{"formula": "indium oxide (In2O)", "sg": "P-3m1, trigonal", "xc": "r2SCAN meta-GGA", "unit-cell volume [Å³]": 61.71, "number of formula units Z": 1, "volume per atom [Å³]": 20.57}
{"formula": "strontium lead fluoride (SrPb2F6)", "sg": "Immm, orthorhombic", "xc": "HSE06 hybrid DFT", "unit-cell volume (Z = 2) [Å³]": 309.0}
{"formula": "cesium silver gold iodide (Cs6AgAu3I2)", "sg": "I4mm, tetragonal", "xc": "AM05", "unit cell volume [Å³]": 1018, "number of formula units Z": 2, "volume per atom [Å³]": 42.42}
{"formula": "BaPbSr2Hf4O12", "sg": "P4/mmm, tetragonal", "xc": "SevenNet-l3i5+D3(BJ) (machine-learned potential)", "unit cell volume [Å³]": 283.5, "number of formula units Z": 1}
{"formula": "hafnium tin oxide (HfSnO4)", "sg": "Cmmm, orthorhombic", "xc": "HSE06 hybrid DFT", "conventional cell volume [Å³]": 146.8, "number of formula units Z": 2}
{"formula": "zinc vanadium oxide (ZnV2O6)", "sg": "P-1, triclinic", "xc": "r2SCAN meta-GGA", "conventional cell volume (Z = 3) [Å³]": 300.8, "volume per atom [Å³]": 11.14}
{"formula": "ZnSiO3", "sg": "R-3c, rhombohedral", "xc": "rigid-ion Morse (force field)", "conventional cell volume (hexagonal axes, 30 atoms) [Å³]": 262.8}
{"formula": "AuZn5 intermetallic", "sg": "P-62m, hexagonal", "xc": "vdW-DF-C09", "unit cell volume (Z = 1) [Å³]": 82.57}
{"formula": "rock-salt TiN", "xc": "PW91", "conventional cell volume (8 atoms) [Å³]": 77.21}
{"formula": "bismuth lutetium aluminum oxide (Bi2LuAlO6)", "sg": "P4/mmm, tetragonal", "xc": "MACE-MPA-0 (machine-learned potential)", "volume of the conventional unit cell [Å³]": 131.4, "number of formula units Z": 1, "volume per atom [Å³]": 13.14}
{"formula": "HfCo2Sn intermetallic", "sg": "P42/mmc, tetragonal", "xc": "PET-OMat-S (machine-learned potential)", "volume of the conventional unit cell [Å³]": 249.5, "number of formula units Z": 4}
{"formula": "Mg4TeO3", "sg": "P63mc", "xc": "r2SCAN meta-GGA", "unit-cell volume [Å³]": 255.6, "number of formula units Z": 2, "volume per atom [Å³]": 15.97}
{"formula": "IrAl2 intermetallic", "sg": "P-62m, hexagonal", "xc": "HSE03", "conventional cell volume (9 atoms) [Å³]": 129.6}
{"formula": "indium gallium aluminum antimonide (In2GaAlSb4)", "sg": "I-4, tetragonal", "xc": "PET-OMat-S (machine-learned potential)", "conventional cell volume (16 atoms) [Å³]": 530.3}
{"formula": "Li2LaCu intermetallic", "sg": "Cmcm, orthorhombic", "xc": "r2SCAN meta-GGA", "unit-cell volume [Å³]": 351.8, "number of atoms in the cell": 16, "volume per atom [Å³]": 21.99}
{"formula": "SrAg2Se2", "sg": "I4/mmm", "xc": "PET-OMat-S (machine-learned potential)", "unit-cell volume (10 atoms) [Å³]": 240.5}
{"formula": "CsRbKNaS2", "sg": "Pmm2", "xc": "DFT-LDA", "unit cell volume [Å³]": 177.4, "number of formula units Z": 1}
{"formula": "Ca2CdSO6", "sg": "R-3", "xc": "CHGNet 0.3.0+D3(BJ) (machine-learned potential)", "conventional cell volume (hexagonal axes) [Å³]": 346.4, "number of atoms in the cell": 30, "volume per atom [Å³]": 11.55}
{"formula": "potassium scandium sulfide (KScS2)", "sg": "R-3m, rhombohedral", "xc": "r²SCAN+rVV10", "unit-cell volume (hexagonal axes) [Å³]": 272.2, "number of atoms in the cell": 12}
{"formula": "C11b Cr2Al", "xc": "DFT (PBE)", "unit cell volume (6 atoms) [Å³]": 75.75}
{"formula": "LiNbO3-type ZnSnO3", "xc": "r2SCAN meta-GGA", "conventional cell volume (hexagonal axes, 30 atoms) [Å³]": 337.2, "volume per atom [Å³]": 11.24}
{"formula": "strontium lead tin selenide (SrPbSn2Se6)", "sg": "P4/mmm, tetragonal", "xc": "PET-OMat-S (machine-learned potential)", "conventional cell volume [Å³]": 299.6, "number of atoms in the cell": 10}
{"formula": "Hf3S4Te2", "sg": "C2/m", "xc": "rVV10", "volume of the unit cell (18 atoms) [Å³]": 482.8}
{"formula": "rubidium hafnium bromide (RbHf2Br9)", "sg": "P2/c, monoclinic", "xc": "r²SCAN+rVV10", "unit cell volume (Z = 2) [Å³]": 776.2, "volume per atom [Å³]": 32.34}
{"formula": "gold iridium oxide (AuIrO2)", "sg": "P63/mmc, hexagonal", "xc": "MACE-MPA-0 (machine-learned potential)", "volume of the unit cell [Å³]": 107.9, "number of formula units Z": 2}
{"formula": "V3Re2WP6", "sg": "P-31m", "xc": "r²SCAN+SOC", "cell volume V (12 atoms) [Å³]": 163.2, "volume per atom [Å³]": 13.60}
{"formula": "ZrPtSn intermetallic", "sg": "P-62m, hexagonal", "xc": "r2SCAN meta-GGA", "conventional cell volume [Å³]": 179.5, "number of formula units Z": 3}
{"formula": "Sc2PtSn intermetallic", "sg": "P21/m, monoclinic", "xc": "PET-MAD-S 1.6 (machine-learned potential)", "volume of the conventional unit cell (Z = 2) [Å³]": 166.2}
{"formula": "ilmenite NaNbO3", "xc": "MACE-MPA-0 (machine-learned potential)", "unit cell volume (hexagonal axes, 30 atoms) [Å³]": 405.7}
{"formula": "zirconium palladium silicide (ZrPdSi)", "sg": "P63mc, hexagonal", "xc": "DFT-LDA", "cell volume (Z = 2) [Å³]": 98.30, "volume per atom [Å³]": 16.38}
{"formula": "Mg2NBr", "sg": "P4/nmm", "xc": "r2SCAN meta-GGA", "cell volume (8 atoms) [Å³]": 141.7}
{"formula": "GaBP2", "sg": "R3m, rhombohedral", "xc": "r2SCAN meta-GGA", "unit cell volume (hexagonal axes) [Å³]": 189.8, "number of formula units Z": 3, "volume per atom [Å³]": 15.82}